{"formula": "WMoS4", "sg": "P-6m2", "xc": "rev-vdW-DF2", "volume of the unit cell [Å³]": 107.5, "number of formula units Z": 1, "volume per atom [Å³]": 17.91}
{"formula": "IrPd2", "sg": "I4/mmm", "xc": "revTPSS", "unit cell volume (6 atoms) [Å³]": 86.26}
{"formula": "LaAuO2(SeO3)", "sg": "P-1", "xc": "r2SCAN+rVV10", "volume of the conventional unit cell [Å³]": 255.0, "number of atoms in the cell": 16}
{"formula": "Hf4RhIn", "sg": "P4/mmm", "xc": "SG4", "cell volume [Å³]": 119.3, "number of atoms in the cell": 6}
{"formula": "Sc4N3S", "sg": "P63/mmc", "xc": "DFT-r2SCAN", "unit cell volume (Z = 2) [Å³]": 205.1}
{"formula": "SrSnS3", "sg": "P63/mmc", "xc": "PBE+D3(BJ)", "cell volume V (Z = 2) [Å³]": 248.8}
{"formula": "TiNbCo6", "sg": "P4/mmm", "xc": "DFT-r2SCAN", "remark": "doubtful", "conventional cell volume [Å³]": 96.17, "number of atoms in the cell": 8, "volume per atom [Å³]": 12.02}
{"formula": "Al4In2WO12", "sg": "P1", "xc": "DFT-r2SCAN", "volume of the unit cell (Z = 1) [Å³]": 197.3}
{"formula": "Cu5Au7", "sg": "P4/mmm", "xc": "DFT-r2SCAN", "cell volume (Z = 1) [Å³]": 180.6, "volume per atom [Å³]": 15.05}
{"formula": "Mg4VO5", "sg": "I4/mmm", "xc": "DFT-r2SCAN", "unit cell volume [Å³]": 189.0, "number of formula units Z": 2}
{"formula": "Cd3Hg3Se2STe3", "sg": "Cm", "xc": "PET-OMat-S (machine-learned potential)", "unit-cell volume [Å³]": 789.0, "number of atoms in the cell": 24, "volume per atom [Å³]": 32.87}
{"formula": "HfTa3Rh4", "sg": "Cm", "xc": "DFT-PBEsol", "cell volume V (Z = 2) [Å³]": 254.5}
{"formula": "K3ScCl6", "sg": "R-3", "xc": "DFT-PBEsol", "volume of the unit cell (hexagonal axes, 30 atoms) [Å³]": 894.5}
{"formula": "tetragonal perovskite barium titanate", "xc": "r2SCAN+rVV10", "cell volume (Z = 1) [Å³]": 64.00}
{"formula": "W5Mo", "sg": "Cmmm", "xc": "DFT-r2SCAN", "conventional cell volume [Å³]": 191.1, "number of atoms in the cell": 12}
{"formula": "BaCu2TiS3Se", "sg": "P1", "xc": "DFT-PBEsol", "volume of the unit cell [Å³]": 180.3, "number of formula units Z": 1}
{"formula": "TlHCl2", "sg": "R-3m", "xc": "PET-MAD-S 1.6 (machine-learned potential)", "unit cell volume (hexagonal axes) [Å³]": 390.3, "number of formula units Z": 3}
{"formula": "TaNb2Mo3Co7", "sg": "R3m", "xc": "SevenNet-l3i5 (machine-learned potential)", "cell volume V (hexagonal axes) [Å³]": 514.7, "number of atoms in the cell": 39}
{"formula": "Ni4AgSe8", "sg": "F-43m", "xc": "r2SCAN+rVV10", "conventional cell volume [Å³]": 1034, "number of formula units Z": 4}
{"formula": "scandium tantalate", "sg": "I41/a", "xc": "MACE-MPA-0 (machine-learned potential)", "unit cell volume (Z = 4) [Å³]": 269.6, "volume per atom [Å³]": 11.23}
{"formula": "CsAlTiO4", "sg": "Imm2", "xc": "DFT-r2SCAN", "unit cell volume [Å³]": 515.2, "number of atoms in the cell": 28}
{"formula": "Zr5Pb3", "sg": "P63/mcm", "xc": "r2SCANh", "unit-cell volume [Å³]": 375.4, "number of formula units Z": 2, "volume per atom [Å³]": 23.46}
{"formula": "YMnBr", "sg": "P-3m1", "xc": "r2SCAN+rVV10", "cell volume [Å³]": 150.3, "number of formula units Z": 2}
{"formula": "YAgTiS4", "sg": "Imma", "xc": "DFT-r2SCAN", "volume of the unit cell [Å³]": 617.9, "number of atoms in the cell": 28}